compound; space group; functional; remark; result; observed
MoSe2Cl12; Fdd2, No. 43; HSE06; -; computed least direct gap 1.52 eV; -
Cs2AcPuS4; P2/m; HSE06; -; computed least direct gap 2.32 eV; -
Pb2CdUO8; Pmmm; HSE06; -; computed least direct gap 1.42 eV; -
U2Na3KSe6; C2/m, No. 12; HSE06; -; computed least direct gap 2.45 eV; -
C28H28Cl2Sn2; P-1, No. 2; HSE06; -; "computed least direct gap 4.87 eV; computed band gap with spin-orbit coupling 4.87 eV; computed least direct gap with spin-orbit coupling 4.87 eV"; -
Sc2NiBiO6; R3, No. 146; HSE06; -; "computed least direct gap 1.21 eV; computed band gap with spin-orbit coupling 1.07 eV"; -
V2PaK3Se6; C2/m, No. 12; HSE06; -; "computed least direct gap 2.27 eV; computed band gap with spin-orbit coupling 2.12 eV"; -
LuOHSe; P2_1/m, No. 11; HSE06; -; "computed least direct gap 3.77 eV; computed band gap with spin-orbit coupling 3.11 eV"; -
BeGeP2; I-42d, No. 122; HSE06; -; computed least direct gap 1.92 eV; -
CrAsO3; Pnma; r2SCAN+U; -; "computed least direct gap 1.58 eV; computed band gap with spin-orbit coupling 1.52 eV"; -
AgS2O6F2 (silver(II) fluorosulfate); P2_1/c, No. 14; HSE06; -; computed least direct gap 2.29 eV; -
Bi2DyO4Cl; P4/mmm, No. 123; GW (G0W0@r2SCAN); 4f levels left out; "computed least direct gap 3.10 eV; quasiparticle weight at valence top 0.78; quasiparticle weight at conduction bottom 0.83; computed band gap with spin-orbit coupling 2.72 eV; computed least direct gap with spin-orbit coupling 2.95 eV"; -
Ni2V2O7 (nickel pyrovanadate); C2/m, No. 12; HSE06; -; computed least direct gap 3.35 eV; -
UAgCsSe3; Cmcm, No. 63; HSE06; -; computed least direct gap 2.04 eV; -
KNdN4H8; C2/c, No. 15; r2SCAN; 4f levels left out; computed least direct gap 3.28 eV; -
chalcopyrite copper gallium sulfide; -; HSE06; -; "computed least direct gap 2.15 eV; computed band gap with spin-orbit coupling 2.14 eV"; band gap 2.5 eV (chalcopyrite), band gap 2.33 eV
MgAgAs-type BiNiPr; -; HSE06; 4f levels left out; "computed least direct gap 1.32 eV; computed band gap with spin-orbit coupling 0.35 eV"; -
CaSrLi2Br6; R3, No. 146; HSE06; -; "computed least direct gap 5.89 eV; computed band gap with spin-orbit coupling 5.74 eV; computed least direct gap with spin-orbit coupling 5.74 eV"; -
Er2CoSbI2; P3m1; HSE06; 4f levels left out; "computed least direct gap 1.49 eV; computed band gap with spin-orbit coupling 1.07 eV"; -
Cu3LaTe3; R-3, No. 148; HSE06; -; "computed least direct gap 1.74 eV; computed band gap with spin-orbit coupling 0.93 eV; computed least direct gap with spin-orbit coupling 1.50 eV"; -
MnAgSe2; Pm, No. 6; HSE06; -; computed least direct gap 1.06 eV; -
triclinic Mo4K2O13; -; HSE06; -; "computed least direct gap 4.62 eV; computed band gap with spin-orbit coupling 4.57 eV"; -
Na4Cr3UO14; P-1; HSE06; -; "computed least direct gap 3.87 eV; computed band gap with spin-orbit coupling 3.75 eV; computed least direct gap with spin-orbit coupling 3.75 eV"; -
AlKRb2F6; Fm-3m, No. 225; HSE06; -; "computed least direct gap 8.91 eV; computed band gap with spin-orbit coupling 8.90 eV"; -
MgO; Fm-3m; PBE0; -; computed least direct gap 7.30 eV; band gap 8.0 eV (probably optical gap)
RbP4N7; Pnma, No. 62; HSE06; -; "computed least direct gap 5.37 eV; computed band gap with spin-orbit coupling 5.32 eV"; -
Tl2RuCl4F2; C2/m; HSE06; -; computed least direct gap 1.92 eV; -
In3Bi2TlS9; P2_1/m, No. 11; r2SCAN; -; computed least direct gap 1.82 eV; -
Tl9InTe6; I4/m; HSE06; -; computed least direct gap 0.71 eV; -
Cs2CdCl3F; Immm; HSE06; -; "computed least direct gap 5.36 eV; computed band gap with spin-orbit coupling 4.93 eV"; -
ZrCaNa2Si2O7F2; P2_1/c, No. 14; HSE06; -; "computed least direct gap 6.80 eV; computed band gap with spin-orbit coupling 6.73 eV"; -
NaRaYB2O6; R-3, No. 148; HSE06; -; "computed least direct gap 5.24 eV; computed band gap with spin-orbit coupling 5.24 eV; computed least direct gap with spin-orbit coupling 5.24 eV"; -